ZrPd6Bi (P4/mmm) was studied in r2SCAN, where its energy above the convex hull equals 15 meV/atom, its cohesive energy (E_coh) equals 4.60 eV atom⁻¹, its total DOS at the Fermi energy equals 0.41 per eV per atom, its unrenormalized Sommerfeld coefficient γ0 equals 7.76 mJ/(mol K²), its calculated density equals 11.72 g/cm³ and its formation energy with SOC equals -0.510 eV atom⁻¹. Within PET-OMAD-S (machine-learned potential), HgInAsSe (R3m) is found to have a softest optical mode frequency at q = 0 (negative if unstable) of 26.55 cm^-1, a mean coefficient of linear thermal expansion at T = 300 K of 5.245 ppm/°C, a Grüneisen parameter at 300 K of 0.577, a Cp at 300 K of 96.40 J/(mol K) and an entropy at 298.15 K of 178.40 J/(mol K). MgCd2SeTe2 (P3m1) was studied in PET-OMAD-S (machine-learned potential), where its softest optical mode frequency at q = 0 (negative if unstable) equals 25.81 cm^-1, its mean coefficient of linear thermal expansion at T = 300 K equals 4.029 ppm/°C, its Grüneisen parameter at 300 K equals 0.388, its Cp at 300 K equals 144.36 J/(mol K) and its entropy at 298.15 K equals 260.76 J/(mol K). ZrNb3C4 (R-3m) was studied in r2SCAN, where its energy above the convex hull equals 9 meV/atom, its cohesive energy (E_coh) equals 7.67 eV atom⁻¹, its total DOS at the Fermi energy equals 0.34 per eV per atom, its unrenormalized Sommerfeld coefficient γ0 equals 6.40 mJ/(mol K²) and its calculated density equals 7.44 g/cm³. Within PBEsol+DMFT, Pt2Ni4Al3Ge3 (I4/mmm) is found to have an electronic heat capacity coefficient of 10.06 mJ/(mol K²). Within a learned potential, harmonic, at constant volume, on a structure that the potential relaxed and DFT didn't, TiSnF6 (P2_1) is found to have a lattice specific heat Cv at 298 K (harmonic phonons, ML potential) of 166.4 J/(mol K). Within r2SCAN, Hf4AuSi4 (C2/m) is found to have an energy above the convex hull of 12 meV/atom, a cohesive energy (E_coh) of 6.05 eV atom⁻¹, a total DOS at the Fermi energy of 0.36 per eV per atom, an unrenormalized Sommerfeld coefficient γ0 of 7.65 mJ/(mol K²), a calculated density of 11.12 g/cm³ and a formation energy with SOC of -0.773 eV atom⁻¹. Within r2SCAN+U, quadruple perovskite YCu3Fe4O12 (Im-3) is found to have a phonon contribution to the entropy (T = 50 K) of 14 J/(mol K), a phonon contribution to the entropy (T = 100 K) of 74 J/(mol K), a phonon contribution to the entropy (T = 200 K) of 222 J/(mol K), a phonon contribution to the entropy (T = 298 K) of 358 J/(mol K), a phonon contribution to the entropy (T = 600 K) of 656 J/(mol K) and a phonon contribution to the entropy (T = 1000 K) of 900 J/(mol K). Within r2SCAN, Re5Co2P12 (Pnnm) is found to have an energy above the convex hull of 0.0 meV/atom, a cohesive energy (E_coh) of 5.09 eV atom⁻¹, a total DOS at the Fermi energy of 0.24 per eV per atom, an unrenormalized Sommerfeld coefficient γ0 of 10.8 mJ/(mol K²), a calculated density of 8.75 g/cm³ and a formation energy with SOC of -0.442 eV atom⁻¹. V2Pd2Pt (Cmmm) was studied in r2SCAN, where its energy above the convex hull equals 90 meV/atom, its cohesive energy (E_coh) equals 5.01 eV atom⁻¹, its total DOS at the Fermi energy equals 0.80 per eV per atom, its unrenormalized Sommerfeld coefficient γ0 equals 9.40 mJ/(mol K²), its calculated density equals 11.52 g/cm³ and its formation energy with SOC equals -0.366 eV atom⁻¹. AgCo4Se8 (F-43m) was studied in r2SCAN, where its energy above the convex hull equals 46 meV/atom, its cohesive energy (E_coh) equals 3.50 eV atom⁻¹, its total DOS at the Fermi energy equals 0.65 per eV per atom, its unrenormalized Sommerfeld coefficient γ0 equals 19.9 mJ/(mol K²) and its calculated density equals 6.34 g/cm³. Bi2Rh2O7 (Fd-3m) was studied in r2SCAN, where its energy above the convex hull equals 0.0 meV/atom, its cohesive energy (E_coh) equals 4.34 eV atom⁻¹, its total DOS at the Fermi energy equals 0.46 per eV per atom, its unrenormalized Sommerfeld coefficient γ0 equals 11.8 mJ/(mol K²), its calculated density equals 9.01 g/cm³ and its formation energy with SOC equals -1.041 eV atom⁻¹. Within r2SCAN, BaLa2FeN4 (Cmcm) is found to have an energy above the convex hull of 86 meV/atom, a cohesive energy (E_coh) of 5.22 eV atom⁻¹, a total DOS at the Fermi energy of 0.08 per eV per atom, an unrenormalized Sommerfeld coefficient γ0 of 1.52 mJ/(mol K²) and a calculated density of 6.17 g/cm³. Within PBEsol+DMFT, Co2Al2Si (P-3m1) is found to have an electronic heat capacity coefficient of 8.840 mJ/(mol K²). CaPd4AlSn2 (R-3m) was studied in r2SCAN, where its energy above the convex hull equals 66 meV/atom, its cohesive energy (E_coh) equals 4.27 eV atom⁻¹, its total DOS at the Fermi energy equals 0.38 per eV per atom, its unrenormalized Sommerfeld coefficient γ0 equals 7.04 mJ/(mol K²), its calculated density equals 8.10 g/cm³ and its formation energy with SOC equals -0.686 eV atom⁻¹. Within r2SCAN, HfTaNb2 (Fm-3m) is found to have an energy above the convex hull of 87 meV/atom, a cohesive energy (E_coh) of 6.71 eV atom⁻¹, a total DOS at the Fermi energy of 1.67 per eV per atom, an unrenormalized Sommerfeld coefficient γ0 of 15.80 mJ/(mol K²), a calculated density of 11.99 g/cm³ and a formation energy with SOC of 0.078 eV atom⁻¹. VSiSe (P4/nmm) (constrained to the NbSiSe lattice) was studied in PBEsol+DMFT, where its electronic heat capacity coefficient equals 5.061 mJ/(mol K²). SrMgZn10 (Pmmm) was studied in r2SCAN, where its energy above the convex hull equals 87 meV/atom, its cohesive energy (E_coh) equals 1.65 eV atom⁻¹, its total DOS at the Fermi energy equals 0.27 per eV per atom, its unrenormalized Sommerfeld coefficient γ0 equals 7.8 mJ/(mol K²) and its calculated density equals 6.20 g/cm³. Within PET-OMAD-S (machine-learned potential), GaInAsSb (Pmm2) is found to have a softest optical mode frequency at q = 0 (negative if unstable) of 49.75 cm^-1, a mean coefficient of linear thermal expansion at T = 300 K of 5.960 ppm/°C, a Grüneisen parameter at 300 K of 0.639, a Cp at 300 K of 95.72 J/(mol K) and an entropy at 298.15 K of 158.76 J/(mol K). Ce5Ge3C (Pm) was studied in r2SCAN, where its energy above the convex hull equals 38 meV/atom, its cohesive energy (E_coh) equals 5.07 eV atom⁻¹, its total DOS at the Fermi energy equals 1.07 per eV per atom, its unrenormalized Sommerfeld coefficient γ0 equals 22.68 mJ/(mol K²) and its calculated density equals 7.14 g/cm³. Sr4NiRuO8 (Cmmm) was studied in r2SCAN+U, where its energy above the convex hull equals 0.0 meV/atom, its total DOS at the Fermi energy equals 0.08 per eV per atom, its unrenormalized Sommerfeld coefficient γ0 equals 2.7 mJ/(mol K²) and its calculated density equals 5.63 g/cm³. Within r2SCAN, ErNiAl (P-62m) is found to have an energy above the convex hull of 8 meV/atom, a total DOS at the Fermi energy of 0.73 per eV per atom, an unrenormalized Sommerfeld coefficient γ0 of 5.19 mJ/(mol K²) and a calculated density of 8.02 g/cm³. Within PBEsol+DMFT, a (100) film of SrCu2As2 (about 11 Å thick (on the ordered crystal's own axes), with Ni for the outermost Cu) is found to have an electronic heat capacity coefficient of 7.860 mJ/(mol K²). Zr3Nb3Ir2 (Pmm2) was studied in PBEsol+DMFT, where its electronic heat capacity coefficient equals 14.088 mJ/(mol K²).